| compound | space group | method | result |
|---|---|---|---|
| GdIn | P4/mmm, No. 123 | r2SCAN | volume scaling exponent of the magnetic moment 0.06; bulk modulus under hydrostatic loading 57.1 GPa |
| Ag6SnF12 | R-3 | r2SCAN | volume scaling exponent of the magnetic moment -0.01; bulk modulus under hydrostatic loading 62.3 GPa |
| GdB12H12 | Cc, No. 9 | r2SCAN | volume scaling exponent of the magnetic moment 0.19; bulk modulus under hydrostatic loading 23.8 GPa |
| BaScCr2O8 | P-3m1, No. 164 | r2SCAN+U | volume scaling exponent of the magnetic moment 0.29; bulk modulus under hydrostatic loading 67.8 GPa |
| Zr6FeBi2 | P-62m | r2SCAN | volume scaling exponent of the magnetic moment 2.15; bulk modulus under hydrostatic loading 104 GPa |
| CoMnCr2Se6 | R3 | r2SCAN | volume scaling exponent of the magnetic moment 0.73; bulk modulus under hydrostatic loading 82.1 GPa |
| La2Y3Pt2 | C2/m, No. 12 | r2SCAN | volume scaling exponent of the magnetic moment 1.65; bulk modulus under hydrostatic loading 48.6 GPa |
| TiFe5 | Cmmm, No. 65 | r2SCAN | volume scaling exponent of the magnetic moment 1.01 |
| YVOSe2 | C2/m, No. 12 | r2SCAN | volume scaling exponent of the magnetic moment 0.20; bulk modulus under hydrostatic loading 78.8 GPa |
| V2CrPd | P4/mmm, No. 123 | r2SCAN | volume scaling exponent of the magnetic moment 2.99 |
| La6Co13In | I4/mcm, No. 140 | r2SCAN | volume scaling exponent of the magnetic moment 0.45; bulk modulus under hydrostatic loading 72.4 GPa |
| SrMnRuGe2 | I-4m2, No. 119 | r2SCAN | volume scaling exponent of the magnetic moment 0.56; bulk modulus under hydrostatic loading 74.5 GPa |